Simulation summary

Cs2NaUBr6 (Fm-3m) / r2SCAN+U shifted to the HSE06 gap / photon energy hν at the 10 per micron onset of direct absorption: 3.10 eV / direct-transition absorption coefficient α(589 nm): 0.00 per μm / η_max of an ideal 0.5 μm thick solar cell (direct transitions only): 4.0 %
Cs2MnICl6 (I4/mmm) / r2SCAN+U+rVV10 shifted to the HSE06 gap / photon energy hν at the 10 per micron onset of direct absorption: 1.56 eV / η_max of an ideal 0.5 μm thick solar cell (direct transitions only): 29.5 %
perovskite CaCoH3 / r2SCAN shifted to the HSE06 gap / photon energy hν at the 10 per micron onset of direct absorption: 4.35 eV / direct-transition absorption coefficient α(589 nm): 0.00 per μm / η_max of an ideal 0.5 μm thick solar cell (direct transitions only): 0.4 %